We ran r2SCAN+rVV10 on In2Se3 (diindium triselenide) (P21/c, #14) and found that its total magnetic moment is 0.00 μB/formula unit.

We ran r2SCAN meta-GGA on sodium palladium oxide (Na4Pd2O) (Pmma, #51) and found that its total magnetic moment is 0.00 μB/formula unit.

When nitratine (nitrate of soda) is calculated with r2SCAN meta-GGA, the total magnetic moment is 0.00 μB/formula unit.

We ran GGA-PBEsol on intermetallic Co4AgRu5 (P4/mmm, #123) (remark: doubtful; another spin order may be lower) and found that its total magnetic moment is 3.29 μB/formula unit.

We ran r2SCAN meta-GGA on cubic Laves phase LaRh2 and found that its total magnetic moment is 0.00 μB/formula unit.

When K2AlF5 (dipotassium pentafluoroaluminate) (P4/mmm, #123) is calculated with r2SCAN+rVV10, the total magnetic moment is 0.00 μB/formula unit.

When CCl2Ti2 (R-3m, #166) is calculated with r2SCAN+rVV10, the total magnetic moment is 0.00 μB/formula unit.

We ran r2SCAN meta-GGA on cadmium chromium telluride (CdCrTe2) (I-42d, #122) and found that its total magnetic moment is 4.0 μB/formula unit.

We ran GGA-PBEsol on hexagonal tricobalt nitride (remark: other calculations of this phase find no net moment) and found that its total magnetic moment is 2.48 μB/formula unit.

We ran r2SCAN meta-GGA on AlO6RbSi2 (Cc, #9) and found that its total magnetic moment is 0.00 μB/formula unit.

We ran r2SCAN meta-GGA on CaGeNa2O4 (P21212, #18) and found that its total magnetic moment is 0.00 μB/formula unit.

We ran r2SCAN+rVV10 on CuIn3Se5 (P21) and found that its total magnetic moment is 0.00 μB/formula unit.

When Rh2VGe (I4/mmm) is calculated with GGA-PBE, the total magnetic moment is 1.1 μB/formula unit.

We ran PBE+D2 on V3MoO6 (R3) (remark: other calculations of this phase find no net moment) and found that its total magnetic moment is 3.08 μB/formula unit.

When Co(OH)2 (cobaltous hydroxide) (C2/m, #12) is calculated with r2SCAN+U+rVV10, the total magnetic moment is 0.00 μB/formula unit.

We ran r2SCAN meta-GGA on Sc11Ge10 (I4/mmm) and found that its total magnetic moment is 0.00 μB/formula unit.